Simulation summary

Calculations on P21/m Ta2Se3(10-1) on Pnma Bi2S3(100) with r2SCAN+rVV10 yield a shortest interatomic distance across the interface of 2.83 Å. Calculations on R-3m PtCoO2(01-12) on Pbam PbZrO3(001) with r2SCAN+rVV10 yield a shortest interatomic distance across the interface of 1.98 Å and an interfacial dipole of 1.26 eV. With r2SCAN+rVV10, we obtain for an orthorhombic V₂B₃ (010)/tetragonal Ba₂ZrS₄ (101) stack, lattice match 2 a shortest interatomic distance across the interface of 2.29 Å and an interfacial dipole of 1.16 eV. With r2SCAN+rVV10, we obtain for an orthorhombic Ni₂Si (101)/tetragonal CdSnP₂ (110) stack a shortest interatomic distance across the interface of 2.21 Å and an interfacial dipole of 0.382 eV. Calculations on a hexagonal TiB₂ (101̄2)/orthorhombic PdSe₂ (001) stack with r2SCAN+rVV10 yield a shortest interatomic distance across the interface of 1.99 Å and an interfacial dipole of -1.50 eV. With r2SCAN+rVV10, we obtain for a hexagonal Hf (0001)/orthorhombic LaYO₃ (100) stack a shortest interatomic distance across the interface of 2.02 Å and an interfacial dipole of 2.77 eV. With r2SCAN+rVV10, we obtain for a hexagonal Mg (0001)/cubic CaF₂ (111) stack a shortest interatomic distance across the interface of 2.05 Å and an interfacial dipole of 1.23 eV. Calculations on a cubic NdHg (110)/cubic La₂Hf₂O₇ (110) stack with r2SCAN+rVV10 yield a shortest interatomic distance across the interface of 2.32 Å and an interfacial dipole of 1.32 eV. Calculations on a hexagonal TaB₂ (0001)/orthorhombic BaSi₂O₅ (100) stack with r2SCAN+rVV10 yield a shortest interatomic distance across the interface of 3.16 Å and an interfacial dipole of 1.33 eV. Calculations on Pnma Ni3B(010) on R-3m Ge4As2Te7(0001) with r2SCAN+rVV10 yield a shortest interatomic distance across the interface of 2.24 Å and an interfacial dipole of 0.28 eV. Calculations on Pm-3m TaIr3(110) on F-43m BAs(110) with r2SCAN+rVV10 yield a shortest interatomic distance across the interface of 2.04 Å and an interfacial dipole of -0.38 eV. Calculations on a cubic Pd (110)/trigonal SrMg₂As₂ (0001) stack with r2SCAN+rVV10 yield a shortest interatomic distance across the interface of 2.46 Å and an interfacial dipole of 1.46 eV. With r2SCAN+rVV10, we obtain for a cubic Ag (100)/tetragonal CaCrO₄ (101) stack, lattice match 2 a shortest interatomic distance across the interface of 2.38 Å and an interfacial dipole of 0.724 eV. Calculations on a tetragonal MoSi₂ (001)/tetragonal TaP (001) stack with r2SCAN+rVV10 yield a shortest interatomic distance across the interface of 2.54 Å. With r2SCAN+rVV10, we obtain for a cubic RuAl (100)/rhombohedral NaLuS₂ (0001) stack, lattice match 4 a shortest interatomic distance across the interface of 2.33 Å and an interfacial dipole of 3.59 eV. Calculations on a hexagonal ZrTe (101̄0)/orthorhombic Bi₂SiO₅ (100) stack with r2SCAN+rVV10 yield a shortest interatomic distance across the interface of 3.21 Å.